## Sr8NiCu2 (C2/m)
r2SCAN+rVV10 results
Drude plasma energy ħΩ_p: 1.78 eV
rms band velocity at the Fermi level: 2.92 ×10⁵ m/s
bulk resistivity × electron mean free path: 48.9 ×10⁻¹⁶ Ω m²
plasma frequency along the direction where it is lowest: 1.60 eV
ħω_p (max): 1.89 eV
product of resistivity and electron mean free path along the most favourable axis: 43.3 ×10⁻¹⁶ Ω m²

## ZrTiCo4 (F-43m)
r2SCAN results
Drude plasma energy ħΩ_p: 3.20 eV
rms band velocity at the Fermi level: 2.93 ×10⁵ m/s
bulk resistivity × electron mean free path: 15.3 ×10⁻¹⁶ Ω m²
current spin polarization: 53 %

## Cu2BS3 (Cc)
r2SCAN results
Drude plasma energy ħΩ_p: 2.23 eV
rms band velocity at the Fermi level: 2.28 ×10⁵ m/s
bulk resistivity × electron mean free path: 25.2 ×10⁻¹⁶ Ω m²
plasma frequency along the direction where it is lowest: 1.87 eV
ħω_p (max): 2.50 eV
product of resistivity and electron mean free path along the most favourable axis: 19.9 ×10⁻¹⁶ Ω m²

## Sc8CN3S3 (R-3m)
r2SCAN results
Drude plasma energy ħΩ_p: 3.20 eV
rms band velocity at the Fermi level: 3.91 ×10⁵ m/s
bulk resistivity × electron mean free path: 20.4 ×10⁻¹⁶ Ω m²
plasma frequency along the direction where it is lowest: 2.38 eV
ħω_p (max): 3.54 eV
product of resistivity and electron mean free path along the most favourable axis: 17.0 ×10⁻¹⁶ Ω m²

## Ba2Zn5Ga3 (P-4m2)
r2SCAN results
Drude plasma energy ħΩ_p: 4.35 eV
rms band velocity at the Fermi level: 5.41 ×10⁵ m/s
bulk resistivity × electron mean free path: 15.6 ×10⁻¹⁶ Ω m²
plasma frequency along the direction where it is lowest: 3.55 eV
ħω_p (max): 4.70 eV
product of resistivity and electron mean free path along the most favourable axis: 12.9 ×10⁻¹⁶ Ω m²

## SrPd3Al5 (Cmcm)
r2SCAN results
Drude plasma energy ħΩ_p: 4.36 eV
rms band velocity at the Fermi level: 6.16 ×10⁵ m/s
bulk resistivity × electron mean free path: 17.5 ×10⁻¹⁶ Ω m²
plasma frequency along the direction where it is lowest: 2.72 eV
ħω_p (max): 5.55 eV
product of resistivity and electron mean free path along the most favourable axis: 11.8 ×10⁻¹⁶ Ω m²

## La4Sb2PTe (P2/m)
r2SCAN+rVV10 results
Drude plasma energy ħΩ_p: 3.13 eV
rms band velocity at the Fermi level: 6.62 ×10⁵ m/s
bulk resistivity × electron mean free path: 33.3 ×10⁻¹⁶ Ω m²
plasma frequency along the direction where it is lowest: 3.03 eV
ħω_p (max): 3.19 eV
product of resistivity and electron mean free path along the most favourable axis: 32.0 ×10⁻¹⁶ Ω m²

## Sr3Pd2Ga4 (C2/m)
r2SCAN results
Drude plasma energy ħΩ_p: 4.02 eV
rms band velocity at the Fermi level: 5.29 ×10⁵ m/s
bulk resistivity × electron mean free path: 17.6 ×10⁻¹⁶ Ω m²
plasma frequency along the direction where it is lowest: 2.84 eV
ħω_p (max): 4.64 eV
product of resistivity and electron mean free path along the most favourable axis: 13.8 ×10⁻¹⁶ Ω m²

## TaMnIrPt (Pmmm)
r2SCAN results
Drude plasma energy ħΩ_p: 4.64 eV
rms band velocity at the Fermi level: 4.92 ×10⁵ m/s
bulk resistivity × electron mean free path: 12.8 ×10⁻¹⁶ Ω m²
plasma frequency along the direction where it is lowest: 4.34 eV
ħω_p (max): 4.99 eV
product of resistivity and electron mean free path along the most favourable axis: 12.4 ×10⁻¹⁶ Ω m²

## SrRhPdGa2 (P4/nmm)
r2SCAN results
Drude plasma energy ħΩ_p: 4.59 eV
rms band velocity at the Fermi level: 5.59 ×10⁵ m/s
bulk resistivity × electron mean free path: 13.5 ×10⁻¹⁶ Ω m²
plasma frequency along the direction where it is lowest: 3.28 eV
ħω_p (max): 5.12 eV
product of resistivity and electron mean free path along the most favourable axis: 10.8 ×10⁻¹⁶ Ω m²